Compound, Space group, Theory, Result
Cu2PdSn, "F-43m, no. 216", DFT (PBE), cell volume V (Z = 4) 245.1 Å³
SrFe7Sc15InS32, "R3m, no. 160", r2SCAN meta-GGA, "volume of the unit cell (hexagonal axes, Z = 3) 3573 Å³"
Co3PtNi3, P63/m, r2SCAN meta-GGA, volume of the unit cell (Z = 2) 160.0 Å³; volume per atom 11.43 Å³
HfSi2O6, "Ibam, no. 72", r2SCAN meta-GGA, unit-cell volume (36 atoms) 586.1 Å³; volume per atom 16.28 Å³